DFT results

compound & space group & expt. & theory & remark & ΔE$_{f}$ [eV/atom] \\
\hline
Y2O3 & Pbcn & Y2O3 (cubic, Ia-3): formation enthalpy -455.4 kcal/mol, or -3.95 eV/atom (298 K) & r2SCAN meta-GGA & - & -3.81 \\
W2TiTe6 & P-6m2 & - & r2SCAN meta-GGA & doubtful: it includes the strain energy of another functional's geometry & -0.27 \\
Ba$_{3}$U$_{2}$PuS$_{9}$ (barium uranium plutonium sulfide) & C2/m, #12 & - & r2SCAN+rVV10 & - & -2.06 \\
intermetallic TmPdZn & P$\bar{6}$2m, #189 & - & r2SCAN meta-GGA & - & -0.80 \\
intermetallic HfAu$_{3}$ & Pmmn, #59 & - & r2SCAN meta-GGA & - & -0.52 \\
CaPb4Te2Se3 & Cm & - & HSE06 hybrid DFT & - & -0.83 \\
Ni4Cu4AlIn5 & Amm2 & - & HSE06 hybrid DFT & doubtful: it includes the strain energy of another functional's geometry & -0.12 \\
Ga2PoSe2 & I41md & - & r2SCAN+rVV10 & - & -0.55 \\